Simulation summary

Formula, Space group, Case, Theory, Result
orthorhombic barium yttrium telluride (BaY2Te4), "Pnma, No. 62", temp. 300 K, r2SCAN+rVV10, median speed (heat carriers along the best direction) 1.1 km/s; median lifetime (heat carriers along the best direction) 11 ps
monoclinic barium zinc bismuth arsenide (Ba2ZnBiAs), "P2_1/m, No. 11", temp. 300 K, r2SCAN+rVV10, lattice thermal conductivity (a) 0.75 W/(m K); lattice thermal conductivity (b) 2.2 W/(m K); lattice thermal conductivity (c) 0.90 W/(m K)